Q: What does r2SCAN+U give for tetragonal CoO5ScZr (P4mm)?
A: The unit-cell volume is 108.6 Å³ and the number of formula units Z is 1.

Task: estimate the PET-OMat-S (machine-learned potential) result for monoclinic C2CaN2Se2 (C2/c).
Answer: unit-cell volume 549.7 Å³ and number of formula units Z 4

Q: What does r2SCAN give for monoclinic AgAuBaGeS4 (C2)?
A: The unit-cell volume is 395.5 Å³ and the number of formula units Z is 2.

Task: estimate the LDA result for B7NP6 (I-4m2).
Answer: unit-cell volume 293.5 Å³ and number of atoms in the cell 28

Q: What does r2SCAN give for orthorhombic Cd3S2Se (Immm)?
A: The unit-cell volume (12 atoms) is 254.1 Å³.

Task: estimate the r2SCAN result for orthorhombic NiSnY (Pnma).
Answer: unit-cell volume (12 atoms) 243.0 Å³

Task: estimate the PBEsol result for triclinic BC57CdNa7 (P1).
Answer: unit-cell volume 744.5 Å³ and number of atoms in the cell 66

Q: What does PET-OMat-S (machine-learned potential) give for Sr2PbB3P3O15 (C2)?
A: The unit-cell volume (Z = 2) is 580.6 Å³.